DFT results

Q: What does r2SCAN give for SrMgZn₂F₈ in Cmmm, #65?
A: The elastic stiffness constant C11 is 182 GPa, the elastic stiffness constant C12 is 21.3 GPa, the elastic stiffness constant C13 is 88.7 GPa, the elastic stiffness constant C22 is 178 GPa, the elastic stiffness constant C23 is 36.1 GPa and the elastic stiffness constant C33 is 166 GPa.